crystal & space group & method & magnetization M [Bohr magnetons per atom] \\
\hline
UFe4C4 & I4/m & HSE06 & 0.76 \\